Formula, Symmetry, Theory, Result
IrF₄, P2₁/c, r²SCAN+rVV10, unit cell volume (Z = 2) 120.0 Å³
TiPtSi₂, Pmn2₁, DFT (PBE), unit cell volume (Z = 2) 116.9 Å³; volume per atom 14.62 Å³
Mg₈Sb₃AsN₂, Amm2, r2SCAN meta-GGA, unit cell volume 523.1 Å³; number of atoms in the cell 28
TiSiO4, Imm2, DFT (PBEsol), unit cell volume (24 atoms) 505.6 Å³
BaMgSbAs, Imm2, r²SCAN+rVV10, unit cell volume (16 atoms) 467.4 Å³; volume per atom 29.21 Å³
SrMgNi(PO₄)₂, P-1, r²SCAN+U, unit cell volume 303.7 Å³; number of atoms in the cell 26; volume per atom 11.68 Å³
CaAg₂Sn₂, Fmmm, DFT (PBEsol), unit cell volume 475.9 Å³; number of atoms in the cell 20; volume per atom 23.80 Å³
TiPb₂O₆, P-31m, r2SCAN meta-GGA, unit cell volume (9 atoms) 111.1 Å³